DFT results

| formula | symmetry | system | method | remark | computed band gap [eV] | experiment |
|---|---|---|---|---|---|---|
| SrPd4Au8 intermetallic | I4/mmm | - | r2SCAN | - | 0.00 | - |
| Sc2O3 (scandium oxide) | R-3c | - | DD-RSH-CAM | - | 7.48 | Sc2O3 (cubic, Ia-3): band gap = 6.0 eV |
| C12H10CoKN10 | C2/c | - | HSE06 | - | 5.86 | - |
| SnHg2ZnTe4 | R3m | - | PBE0 | doubtful | 1.46 | - |
| Zn2GeSiP4 | I-42m | on the lattice of Zn2GeSiAs4 | HSE06 | - | 0.78 | - |
| YScAg2 intermetallic | P4/mmm | on the lattice of YScCu2 | HSEsol | - | 0.00 | - |
| MnWPtNi intermetallic | Pmmm | - | PBEsol | - | 0.00 | - |
| In4AlP2As3 | Cm | - | HISS | - | 1.47 | - |
| CaPd2In7 intermetallic | I4/mmm | (100) facet, 6.9 Å film | HSE12 | - | 0.00 | - |
| MnPt2Al intermetallic | P4/mmm | (110) facet, 8.0 Å film | PBEsol+SOC | not the ground state | 0.00 | - |
| NaSr2Nb5O10 (sodium strontium niobium oxide) | Pmc2_1 | - | HSE06 | - | 1.95 | - |
| Eu2O2Br | C2/m | - | HSE06 | - | 0.21 | - |
| V3Rh5Pd intermetallic | P6_3/mcm | - | r2SCAN | - | 0.00 | - |
| Ba3In2O5Cl2 | I4/mmm | - | HSE06 | - | 3.01 | - |
| BaPd2F11 (barium palladium fluoride) | I4/mcm | - | HSE06 | - | 0.19 | - |
| CdFeIr2 intermetallic | Fm-3m | - | HSE06 | - | 0.00 | - |